Simulation summary

When a (112)-oriented surface of YCu6Si2 in P4/mmm is calculated with PET-MAD, on structures that it relaxed and DFT didn't (remark: on (112), O next to Y, H to Si and Y), the barrier to splitting adsorbed H2O by a learned potential, which relaxed the structures is 0.52 eV and the transition-state energy for splitting H2O by a learned potential, which relaxed the structures is -0.47 eV.